DFT results

PBEsol predicts that rhombohedral CsSbCl6 (cesium hexachloroantimonate) (space group R-3m) has a cell volume (hexagonal axes) of 782.7 Å³ and a number of formula units Z of 3.

EAM (force field) gives tetragonal Ag3 Ni1 (space group P4/mmm) a cell volume (4 atoms) of 63.53 Å³.

MACE-MPA-0 (machine-learned potential) gives Pd4SiGe3 (space group Pm) a cell volume of 127.9 Å³ and a number of formula units Z of 1.

MACE-MPA-0 (machine-learned potential) predicts that Cu2HgGeSeTe3 (space group Cm) has a cell volume of 454.9 Å³ and a number of atoms in the cell of 16.

PBEsol gives trigonal In3 S1 Te2 (space group P-3m1) a cell volume of 160.0 Å³ and a number of atoms in the cell of 6.

PW91 gives monoclinic Al1 Ge1 Si2 Ti2 (space group C2) a cell volume (Z = 2) of 183.9 Å³.

r²SCAN+rVV10 gives orthorhombic Cs3 Np1 S4 (space group Cmmm) a cell volume (Z = 2) of 552.6 Å³ and a volume per atom of 34.54 Å³.

r2SCAN gives hexagonal Sc2 Sn3 Ti3 (space group P6_3/mcm) a cell volume (Z = 2) of 332.8 Å³ and a volume per atom of 20.80 Å³.

r²SCAN+rVV10 gives mullite-type Al5O6(BO3) a cell volume of 652.2 Å³, a number of atoms in the cell of 60 and a volume per atom of 10.87 Å³.

HSE06+D3 gives trigonal As2 Hg1 O6 (space group P-31m) a cell volume of 100.6 Å³ and a number of formula units Z of 1.

PBEsol gives rhombohedral Al3 Ga1 O6 (space group R-3) a cell volume (hexagonal axes) of 531.2 Å³ and a number of formula units Z of 6.

PBEsol gives orthorhombic ordered Mg0.375Hg0.375Zn0.25Se (space group Cmm2) a cell volume (32 atoms) of 835.1 Å³.

r²SCAN+rVV10 predicts that fluoborite (Mg3(BO3)F3) has a cell volume (20 atoms) of 205.8 Å³ and a volume per atom of 10.29 Å³.

PET-OMat-S (machine-learned potential) gives Ti2Ni3Cu (space group P-3m1) a cell volume (Z = 1) of 75.97 Å³.

r2SCAN gives tetragonal Ga2 Sc1 Sn1 (space group P4/mmm) a cell volume (Z = 1) of 77.84 Å³.

PBE+D3(BJ) gives orthorhombic Ag2 Cd1 Ge1 Se4 (space group Aem2) a cell volume (32 atoms) of 843.8 Å³.